Computed values

Within DFT (r2SCAN), hexagonal perovskite Ba<sub>3</sub>MgRu<sub>2</sub>O<sub>9</sub> (remark: With all its spins parallel, the crystal lies 276 meV per spin above this order in r2SCAN, which is far more than in the model. So its spins don't follow the model, and none of these values can be relied on) is found to have a lowest magnon velocity of 8.3 km s⁻¹.